Calculated properties

SiSn (space group P3m1) | HSE06 | theoretical density 4.505 g/cm³ | mean NN distance 2.536 angstrom | lattice constant a 4.242 angstrom | lattice parameter c 13.89 angstrom | average distance from the Sn site to its 4 nearest neighbors 2.631 angstrom
Li12Cd6In (space group R-3) | r2SCAN | theoretical density 4.13 g/cm³ | energy relative to competing phases 17 meV/atom | cohesive energy Ec 1.69 eV atom⁻¹ | N(EF) 0.29 per eV per atom
BiCuRuO5 (space group C2/c) | r2SCAN | theoretical density 7.20 g/cm³
BaCu2PdO4 (space group Ama2) | r2SCAN | theoretical density 7.058 g/cm³ | mean NN distance 2.112 angstrom | lattice constant a 5.935 angstrom | unit-cell parameter b 8.311 angstrom | lattice parameter c 8.295 angstrom | avg. distance from Cu to its 4 NNs 2.069 angstrom
73.9In2O3·26.1SnO2 glass | r2SCAN+rVV10 (remark: a learned potential made the glass) | mass per unit volume 6.94 g/cm³
amorphous Si94Zn6 oxide | r2SCAN+rVV10 (remark: a learned potential made the glass; the cells have voids) | mass per unit volume 2.33 g/cm³
RbZrTi4NbSi10As2 (space group Imm2) | r2SCAN | theoretical density 4.67 g/cm³ | energy relative to competing phases 35 meV/atom | cohesive energy Ec 5.03 eV atom⁻¹ | N(EF) 0.26 per eV per atom
Ni3RuSi4 (space group R3) | r2SCAN | theoretical density 7.02 g/cm³ | energy relative to competing phases 35 meV/atom | cohesive energy Ec 5.36 eV atom⁻¹ | N(EF) 0.32 per eV per atom